Computed values

A molybdenum atom occupying a gallium lattice site (Mo_Ga) in InGa3N4 [Cm, #8] was studied in the study of a defect (r2SCAN, against HSE06's band edges), where its defect's formation energy in mid-gap, under the growth that favours it equals 0.76 eV and its defect's formation energy in mid-gap on its cheapest site, under the growth that favours it equals 0.76 eV.
Within the study of a defect (r2SCAN+rVV10, against HSE06's band edges), a lithium atom occupying an indium lattice site (Li_In) in InP (indium phosphide) is found to have a defect's formation energy in mid-gap, under the growth that favours it of 1.77 eV.